With r²SCAN, we obtain for YCoNi (Imma) a largest sphere-integrated spin magnetisation of 1.56 μ_B.
With r²SCAN, we obtain for Y2CrPt3Si4 (No. 115) a largest sphere-integrated spin magnetisation of 2.73 μ_B.
With r²SCAN, we obtain for TlMnUS3 (No. 63) a largest sphere-integrated spin magnetisation of 3.88 μ_B and an energy of the most stable non-altermagnetic spin configuration with respect to the most stable altermagnetic one of -56 meV per magnetic atom.
With r2SCAN+U, we obtain for MgMnP2O7 (No. 2) a largest sphere-integrated spin magnetisation of 4.13 μ_B.
With r²SCAN, we obtain for NiCu3 (No. 187) a largest sphere-integrated spin magnetisation of 0.39 μ_B.
Calculations on trigonal weberite Na2MnGaF7 with r2SCAN+U yield a largest sphere-integrated spin magnetisation of 4.22 μ_B, an average spin splitting in the highest 1 eV of occupied states of 0.005 eV, an avg. spin splitting (CBM to CBM + 1 eV) of 0.003 eV and an energy of the most stable non-altermagnetic spin configuration with respect to the most stable altermagnetic one of -0.1 meV per magnetic atom.
With r²SCAN, we obtain for TlAg2HgF8 (F222) a largest sphere-integrated spin magnetisation of 0.53 μ_B.
Calculations on Fe2NiAuN (P4/mmm) with r²SCAN yield a largest sphere-integrated spin magnetisation of 2.72 μ_B and an energy of the most stable non-altermagnetic spin configuration with respect to the most stable altermagnetic one of -100 meV per magnetic atom.
With r2SCAN+rVV10, we obtain for Na2MnTe2 (Ibam) a largest sphere-integrated spin magnetisation of 4.19 μ_B.
With r²SCAN, we obtain for Cr4Mn (I4/m) a largest sphere-integrated spin magnetisation of 3.49 μ_B.
Calculations on Gd2Si4CN6 (No. 14) with r²SCAN yield a largest sphere-integrated spin magnetisation of 6.88 μ_B and an energy of the most stable non-altermagnetic spin configuration with respect to the most stable altermagnetic one of -0.6 meV per magnetic atom.
Calculations on K4Fe2O5 (No. 14) with r2SCAN+U yield a largest sphere-integrated spin magnetisation of 3.63 μ_B and an energy of the most stable non-altermagnetic spin configuration with respect to the most stable altermagnetic one of -78 meV per magnetic atom.
With r2SCAN+U, we obtain for TiNbO4 (P-1) a largest sphere-integrated spin magnetisation of 0.66 μ_B.
Calculations on YSc2Cu (No. 62) with r²SCAN yield a largest sphere-integrated spin magnetisation of 0.20 μ_B, an average spin splitting in the highest 1 eV of occupied states of 0.030 eV, an avg. spin splitting (CBM to CBM + 1 eV) of 0.028 eV and an energy of the most stable non-altermagnetic spin configuration with respect to the most stable altermagnetic one of 4.1 meV per magnetic atom.
Calculations on V3Mo2Pd (P4/mmm) with r²SCAN yield a largest sphere-integrated spin magnetisation of 0.91 μ_B.
Calculations on TiV2O6 (C2/m) with r2SCAN+U yield a largest sphere-integrated spin magnetisation of 0.72 μ_B.
With r2SCAN+U, we obtain for Cu3MgCr4O12 (Im-3) a largest sphere-integrated spin magnetisation of 2.06 μ_B and an energy of the most stable non-altermagnetic spin configuration with respect to the most stable altermagnetic one of -11 meV per magnetic atom.
With r²SCAN, we obtain for Gd3Si2S8Br (C2/c) a largest sphere-integrated spin magnetisation of 6.99 μ_B and an energy of the most stable non-altermagnetic spin configuration with respect to the most stable altermagnetic one of -0.2 meV per magnetic atom.
Calculations on SrMg2MnH8 (P-3m1) with r²SCAN yield a largest sphere-integrated spin magnetisation of 0.75 μ_B.
With r²SCAN, we obtain for Ca4CrN4 (No. 2) a largest sphere-integrated spin magnetisation of 1.41 μ_B.
Calculations on Fe2WAl (No. 123) with r²SCAN yield a largest sphere-integrated spin magnetisation of 2.13 μ_B.
Calculations on MnGa2I8 (No. 12) with r2SCAN+U+rVV10 yield a largest sphere-integrated spin magnetisation of 4.62 μ_B.
Calculations on Mn2Pd8As (No. 71) with r²SCAN yield a largest sphere-integrated spin magnetisation of 4.20 μ_B.
Calculations on V2Co3Ga (No. 65) with r²SCAN yield a largest sphere-integrated spin magnetisation of 1.48 μ_B.